First-principles data

orthorhombic Sr2Ta2O7(010)/tetragonal Ba2SnO4(001)
functional: r2SCAN+rVV10
work of separation: 0.687 J m-2
shortest interatomic distance across the interface: 2.45 Å
interfacial dipole: 1.10 eV